Calculated properties

As4Te3 (space group R-3m, #166) was studied in r²SCAN+rVV10 (remark: metallic, and in good metals electrons carry most of the heat), where its longitudinal sound speed equals 3.36 km/s, its transverse sound speed equals 1.90 km/s, its mean sound speed equals 2.11 km/s, its Debye temperature equals 212 K and its minimum lattice thermal conductivity equals 0.45 W/(m K).

CrZrB (space group P4/nmm, #129) was studied in r2SCAN (remark: metallic, and in good metals electrons carry most of the heat), where its longitudinal sound speed equals 6.69 km/s, its transverse sound speed equals 3.72 km/s, its mean sound speed equals 4.14 km/s, its Debye temperature equals 527 K and its minimum lattice thermal conductivity equals 1.4 W/(m K).